crystal & space group & theory & remark & result \\
\hline
Zn5S3Te2 & C2 & PET-OMat-S (machine-learned potential) & - & unit cell volume 471.7 Å³; number of formula units Z 2 \\
ZrV4Hf & F-43m & r2SCAN meta-GGA & - & unit cell volume (24 atoms) 390.5 Å³ \\
LiTaF6 & Fm-3m & r2SCAN meta-GGA & - & unit cell volume 478.7 Å³; number of formula units Z 4; volume per atom 14.96 Å³ \\
CsNbI6 & R-3m & r²SCAN+D3(BJ) & - & conventional cell volume (hexagonal axes) 1149 Å³; number of atoms in the cell 24 \\
Cs2Mn3F12 & Cm & r²SCAN+U & - & volume of the unit cell (Z = 2) 648.0 Å³ \\
Ca2Co2O5 & P4/mmm & MACE-MPA-0 (machine-learned potential) & not the ground state & unit-cell volume 107.2 Å³; number of formula units Z 1 \\
Hf2CrPt & P4/mmm & HSE06 hybrid DFT & - & cell volume V 70.71 Å³; number of atoms in the cell 4 \\
Cr3BP & Cmcm & DFT (PBEsol) & - & unit cell volume (Z = 4) 208.8 Å³ \\